crystal  symmetry  method  remark  lattice thermal conductivity along the a axis at 300 K from the Boltzmann transport equation with r2SCAN+U [W/(m·K)]  κ_lat,b (300 K, BTE, r²SCAN+U) [W/(m·K)]  c-axis lattice thermal conductivity at 300 K from the Boltzmann transport equation with r2SCAN+U [W/(m·K)]  r2SCAN+U Boltzmann-transport lattice thermal conductivity κl along the highest-κ direction at 300 K [W/(m·K)]  directionally averaged isotopically pure lattice thermal conductivity κ_lat at 300 K from the Boltzmann transport equation with r²SCAN+U [W/(m·K)]
V₃Cr₂Li₅O₁₀  P1̄, no. 2  r2SCAN+U  without scattering by spins  8.28  8.99  9.04  9.13  8.72
Bi2MnScO6  C2/c  r2SCAN+U  without scattering by spins  2.48  1.97  2.59  2.59  2.34